First-principles data

Q: What does r2SCAN+rVV10 with HSE06 band edges give for rhombohedral AlF3(01-12) on cubic ZrO2(110)?
A: The valence band lineup (AlF3 measured from ZrO2) is -7.62 eV and the conduction band lineup (AlF3 measured from ZrO2) is -1.87 eV.

Task: estimate the r2SCAN with spin–orbit coupling result for electrons in Ga7AlO12 in P-1.
Answer: maximum S²σ/τ at 300 K 2.2 ×10¹⁰ W/(m K² s), maximum S²σ/τ at 600 K 6.1 ×10¹⁰ W/(m K² s) and maximum S²σ/τ at 900 K 11 ×10¹⁰ W/(m K² s)